Simulation summary

MnCo5Ni2 [I4/mmm] by HSE06 => conventional cell volume (16 atoms) 188.7 Å³, volume per atom 11.79 Å³
Rh4Cu2In2BC [I4/mmm] by CHGNet 0.3.0 (machine-learned potential) => conventional cell volume (20 atoms) 274.1 Å³
VCrAgSe4 [Imma] by r2SCAN+rVV10 => conventional cell volume (28 atoms) 600.6 Å³
ZrSnS2Se2 [Pm] by LDA => conventional cell volume (Z = 1) 139.7 Å³
Co4SiGe3 [Cm] by r2SCAN+rVV10 => conventional cell volume 201.0 Å³, number of formula units Z 2
eta-Ni3Ti [P63/mmc] by PET-OMATPES (a learned potential that was trained on r2SCAN), at its own relaxed structure and not DFT's => conventional cell volume (16 atoms) 182.2 Å³, volume per atom 11.39 Å³
CoMo2S4 [C2/m] by GFN1-xTB (tight binding) => conventional cell volume (14 atoms) 224.1 Å³, volume per atom 16.01 Å³
WSi3O8 [C2] by PBEsol => conventional cell volume (Z = 2) 393.6 Å³
BeSr2O3 [C2/c] by r2SCAN+rVV10 => conventional cell volume 348.2 Å³, number of atoms in the cell 24
IrHfLiGe [F-43m] by r2SCAN => conventional cell volume 239.5 Å³, number of atoms in the cell 16
ZnCuCoSr [R3m] by r2SCAN => conventional cell volume (hexagonal axes, 12 atoms) 249.3 Å³
CoFe [P-6m2] by PBE (remark: not the ground state) => conventional cell volume 22.67 Å³, number of formula units Z 1
Sn4NiPd [P21/c] by PBEsol => conventional cell volume (12 atoms) 248.6 Å³
Nb2TaN3 [Immm] by SevenNet-l3i5 (machine-learned potential) => conventional cell volume 132.0 Å³, number of atoms in the cell 12
NaNCO [R3m] by r2SCAN => conventional cell volume (hexagonal axes) 165.5 Å³, number of atoms in the cell 12, volume per atom 13.79 Å³
NiMoV3Ti3 [R-3] by MACE-MPA-0 (machine-learned potential) => conventional cell volume (hexagonal axes, 48 atoms) 690.4 Å³, volume per atom 14.38 Å³